## NbNi<sub>2</sub> (Fd-3m)
HSEsol results
volume of the unit cell (Z = 8): 295.5 Å³

## potassium bismuthide (P6<sub>3</sub>/mmc)
PET-OMat-S (machine-learned potential) results
volume of the unit cell (Z = 2): 375.3 Å³

## TiPdCuAu (I-4m2)
HSE06 results
volume of the unit cell (Z = 2): 119.7 Å³

## PdAgN<sub>2</sub> (R-3m)
HSE06 results
volume of the unit cell (hexagonal axes, 12 atoms): 149.1 Å³
volume per atom: 12.43 Å³

## Zr5Ti3Co2Ag6 (I4mm)
MACE-MPA-0 (machine-learned potential) results
volume of the unit cell: 578.1 Å³
number of formula units Z: 2

## Sr<sub>2</sub>Mn<sub>2</sub>SbAsF<sub>2</sub> (P4mm)
r²SCAN results
volume of the unit cell: 165.8 Å³
number of atoms in the cell: 8

## YCsO<sub>2</sub> (P6<sub>3</sub>/mmc)
PBEsol results
volume of the unit cell: 161.2 Å³
number of formula units Z: 2

## AlB2-type titanium diboride
PBEsol results
volume of the unit cell (Z = 1): 25.14 Å³

## PbHgLa$_{2}$Si$_{2}$ (Imm2)
MACE-MPA-0 (machine-learned potential) results
remark: doubtful: it relaxed to a cell whose proportions differ from the given one's by over 8%
volume of the unit cell: 317.5 Å³
number of formula units Z: 2
volume per atom: 26.46 Å³

## KBeSb (P6<sub>3</sub>/mmc)
PBEsol results
volume of the unit cell (Z = 2): 162.6 Å³
volume per atom: 27.09 Å³

## Zn<sub>7</sub>S<sub>2</sub>Te<sub>5</sub> (R3m)
PBEsol results
volume of the unit cell (hexagonal axes, 42 atoms): 1065 Å³

## Sn2Sb2Se5 (Cm)
WC results
volume of the unit cell (Z = 2): 508.7 Å³

## Rb<sub>2</sub>PdF<sub>5</sub> (P4/mmm)
HSE06 results
volume of the unit cell (8 atoms): 161.8 Å³
volume per atom: 20.23 Å³

## Li<sub>2</sub>PtGa (F-43m)
HISS results
volume of the unit cell: 217.2 Å³
number of atoms in the cell: 16

## Sn<sub>2</sub>Ge<sub>3</sub>SSe<sub>4</sub> (Cm)
r²SCAN results
volume of the unit cell (20 atoms): 499.1 Å³

## Ba<sub>2</sub>P (Fd-3m)
r²SCAN+SOC results
volume of the unit cell: 2399 Å³
number of atoms in the cell: 48

## zinc indium selenide (P3m1)
HSE06+D3 results
volume of the unit cell: 176.8 Å³
number of atoms in the cell: 7

## tin dioxide (C2/m)
MACE-MPA-0 (machine-learned potential) results
volume of the unit cell: 238.8 Å³
number of atoms in the cell: 18

## Mg2CdZn3O6 (Pmmm)
PBEsol results
volume of the unit cell: 123.2 Å³
number of formula units Z: 1

## CsTl<sub>3</sub>Br<sub>4</sub> (R-3m)
r²SCAN+rVV10 results
volume of the unit cell (hexagonal axes): 789.1 Å³
number of formula units Z: 3

## AgMg<sub>5</sub> (P-62m)
PBEsol results
volume of the unit cell: 122.3 Å³
number of formula units Z: 1
volume per atom: 20.38 Å³

## ZrGe<sub>4</sub>SiN<sub>8</sub> (I-4)
PBEsol results
volume of the unit cell: 328.9 Å³
number of atoms in the cell: 28

## InGaSe<sub>2</sub> (P3m1)
PET-OMat-S+D3(BJ) (machine-learned potential) results
volume of the unit cell: 215.1 Å³
number of formula units Z: 2

## MgBrAt (C2/m)
PET-MAD-S 1.6+D3(BJ) (machine-learned potential) results
volume of the unit cell: 382.9 Å³
number of atoms in the cell: 12
volume per atom: 31.91 Å³

## CSb<sub>3</sub> (C2/m)
r²SCAN+rVV10 results
volume of the unit cell (16 atoms): 421.1 Å³
volume per atom: 26.32 Å³

## HoH<sub>2</sub>Cl (R-3m)
r²SCAN+rVV10 results
volume of the unit cell (hexagonal axes, 24 atoms): 336.2 Å³
volume per atom: 14.01 Å³

## C<sub>15</sub>H<sub>16</sub>INO (P-1)
r²SCAN+rVV10 results
volume of the unit cell (Z = 2): 685.4 Å³
volume per atom: 10.08 Å³

## Pb4CGe3 (P3m1)
PBEsol results
volume of the unit cell (Z = 1): 212.5 Å³
volume per atom: 26.56 Å³

## Rb2SbSeCl5 (I4mm)
HSE06 results
volume of the unit cell (Z = 2): 571.9 Å³

## Ta<sub>2</sub>V<sub>2</sub>CrRh (Pm)
r²SCAN results
volume of the unit cell: 87.70 Å³
number of atoms in the cell: 6

## Mn4CN (P4122)
r²SCAN+rVV10 results
volume of the unit cell: 267.6 Å³
number of atoms in the cell: 24

## In4As3Sb (R3m)
PET-OMat-S (machine-learned potential) results
volume of the unit cell (hexagonal axes, 24 atoms): 752.4 Å³